DFT results

According to r²SCAN, CaLaAg4 in F-43m has a number of 5d electrons per lanthanum atom in filled states of 2.6, a lanthanum 5d band centre (filled states only, Fermi level at zero) of -1.82 eV, a number of 4f electrons per lanthanum atom in filled states of 0.1, a lanthanum 4f band centre (filled states only, Fermi level at zero) of -2.00 eV, a number of 4d electrons per silver atom in filled states of 9.8 and a silver 4d band centre (filled states only, Fermi level at zero) of -4.90 eV.
At the r²SCAN level, Au2RhIn in P4/mmm shows a number of 5p electrons per indium atom in filled states of 2.1 and an indium 5p band centre (filled states only, Fermi level at zero) of -4.36 eV.
According to r2SCAN+U, BaCo3V2O8(OH)2 in R-3m has a number of 2p electrons per oxygen atom in filled states of 5.0, an occupied O 2p band center relative to the valence band maximum of -3.27 eV, a number of 1s electrons per hydrogen atom in filled states of 0.3 and an occupied H 1s band center relative to the valence band maximum of -7.38 eV.
According to r²SCAN, La3Rh2Al4 in C2/m has a number of 5d electrons per lanthanum atom in filled states of 2.2, a lanthanum 5d band centre (filled states only, Fermi level at zero) of -2.08 eV, a number of 4f electrons per lanthanum atom in filled states of 0.2, a lanthanum 4f band centre (filled states only, Fermi level at zero) of -1.55 eV, a number of 4d electrons per rhodium atom in filled states of 8.4 and a rhodium 4d band centre (filled states only, Fermi level at zero) of -2.75 eV.
At the r²SCAN level, Na2HgS2 in Pbca shows a number of 5d electrons per mercury atom in filled states of 9.9, an occupied Hg 5d band center relative to the valence band maximum of -6.34 eV, a number of 3p electrons per sulfur atom in filled states of 5.2 and an occupied S 3p band center relative to the valence band maximum of -1.23 eV.
At the r²SCAN level, Pa2NiC2 in I4/mmm shows a number of 6d electrons per protactinium atom in filled states of 2.8, a number of 5f electrons per protactinium atom in filled states of 1.5, a protactinium 5f band centre (filled states only, Fermi level at zero) of -1.75 eV, a number of 3d electrons per nickel atom in filled states of 8.7, a nickel 3d band centre (filled states only, Fermi level at zero) of -2.36 eV and a number of 2p electrons per carbon atom in filled states of 3.0.
According to r2SCAN+rVV10, TaVSe3 in C2/m has a number of 5d electrons per tantalum atom in filled states of 4.0, a tantalum 5d band centre (filled states only, Fermi level at zero) of -2.94 eV, a number of 3d electrons per vanadium atom in filled states of 3.9, a vanadium 3d band centre (filled states only, Fermi level at zero) of -2.19 eV, a number of 4p electrons per selenium atom in filled states of 4.4 and a selenium 4p band centre (filled states only, Fermi level at zero) of -3.70 eV.
At the r2SCAN+rVV10 level, CH3O4PZn in R-3 shows a number of 3p electrons per phosphorus atom in filled states of 1.3, an occupied P 3p band center relative to the valence band maximum of -5.21 eV, a number of 2p electrons per oxygen atom in filled states of 5.0 and an occupied O 2p band center relative to the valence band maximum of -3.24 eV.